{"compound": "tetragonal MgLu₂Ge₂", "space_group": "#127", "method": "r2SCAN", "E above hull [meV per atom]": 0.0, "cohesive energy (E_coh) [eV per atom]": 4.41, "electronic density of states at the Fermi level N(EF) [per eV per atom]": 0.24, "bare Sommerfeld coefficient [mJ/(mol K²)]": 2.80, "ρ_calc [g/cm³]": 8.27}